Simulation summary

| Compound | Symmetry | System | Method | Remark | Result |
|---|---|---|---|---|---|
| GaLiS4Zn2 | I-42m | - | WC | - | hole effective mass (harmonic mean over directions) 0.514 mₑ |
| SrPbSn2O6 | Imm2 | - | GGA-PBEsol | - | hole effective mass (harmonic mean over directions) 1.668 mₑ; arithmetic mean of the Voigt and Reuss shear moduli 65.46 GPa; polycrystalline Young's modulus (Hill) 171.7 GPa; isotropic Poisson ratio (VRH) 0.312; polycrystalline longitudinal sound velocity 5.547 km/s |
| perovskite F3KZn | Pm-3m | -1.2% biaxial strain in the (110) plane | GGA-PBEsol | doubtful | hole effective mass (harmonic mean over directions) 1.109 mₑ |
| SrLa2Te2F4 | I4/mmm | - | OFR2 | - | hole effective mass (harmonic mean over directions) 0.463 mₑ |
| ordered Al0.75Ga0.25SF | P3m1 | - | rVV10 | - | hole effective mass (harmonic mean over directions) 1.883 mₑ; arithmetic mean of the Voigt and Reuss shear moduli 19.15 GPa; polycrystalline Young's modulus (Hill) 48.82 GPa; C11 96.48 GPa; C12 32.74 GPa; C13 17.63 GPa |
| PF3 | Ama2 | - | SG4 | doubtful | hole effective mass (harmonic mean over directions) 5.486 mₑ |
| AlGeO3 | P-31m | - | LDA | - | hole effective mass (harmonic mean over directions) 0.704 mₑ |
| LuMoN3 | Ama2 | - | rSCAN | - | hole effective mass (harmonic mean over directions) 0.775 mₑ |
| BeHgTe4Zn2 | P-42m | - | GGA-PBEsol | - | hole effective mass (harmonic mean over directions) 0.166 mₑ; arithmetic mean of the Voigt and Reuss shear moduli 23.08 GPa; polycrystalline Young's modulus (Hill) 60.05 GPa; C11 70.89 GPa; C12 40.50 GPa |
| Mg2O7Ta2 | Fd-3m | - | MS1 | - | hole effective mass (harmonic mean over directions) 1.587 mₑ |
| Rb2SiTe4Zn | I-42m | - | r²SCAN | - | hole effective mass (harmonic mean over directions) 0.721 mₑ |
| Ga2Al2As3Sb | R3m | - | r²SCAN | - | hole effective mass (harmonic mean over directions) 0.201 mₑ; arithmetic mean of the Voigt and Reuss shear moduli 41.11 GPa; polycrystalline Young's modulus (Hill) 102.3 GPa; C11 126.8 GPa; C12 38.85 GPa |
| CrKO8S2 | P-3 | - | r²SCAN | doubtful | hole effective mass (harmonic mean over directions) 8.619 mₑ |
| SeP2O6F2 | P-3 | - | SCAN+rVV10 | - | hole effective mass (harmonic mean over directions) 3.767 mₑ |
| BaCoAsO6 | P312 | - | r2SCAN+rVV10 | - | hole effective mass (harmonic mean over directions) 1.633 mₑ; largest atomic spin magnetic moment 1.334 Bohr magnetons |
| ordered Cd2Sn0.5Si0.5O4 | P2/m | - | LDA | doubtful | hole effective mass (harmonic mean over directions) 4.692 mₑ |
| NaP3O8 | C2/m | - | r²SCAN | - | hole effective mass (harmonic mean over directions) 1.614 mₑ; median optical transition energy 13.90 eV |
| W2Se3Te | Imm2 | - | rVV10 | doubtful | hole effective mass (harmonic mean over directions) 0.625 mₑ |
| C26H26Br2N2O3 | P-1 | - | OFR2 | doubtful | hole effective mass (harmonic mean over directions) 2.187 mₑ |
| N2ThZn | Pmmn | - | TASK | - | hole effective mass (harmonic mean over directions) 1.301 mₑ |
| CO2 | Pbcn | at 3 GPa | r2SCAN+D3(BJ) | doubtful | hole effective mass (harmonic mean over directions) 2.337 mₑ |
| Rb2AgCuTe2 | P-6m2 | - | GGA-PBEsol | - | hole effective mass (harmonic mean over directions) 0.128 mₑ; arithmetic mean of the Voigt and Reuss shear moduli 16.85 GPa; polycrystalline Young's modulus (Hill) 42.43 GPa; C11 76.29 GPa; C12 34.35 GPa |
| C5H3BrN2O2 | P1 | at 4 GPa | rVV10 | doubtful | hole effective mass (harmonic mean over directions) 1.527 mₑ |
| AgBaSbSe3 | P2_1/m | - | r²SCAN | doubtful | hole effective mass (harmonic mean over directions) 0.935 mₑ |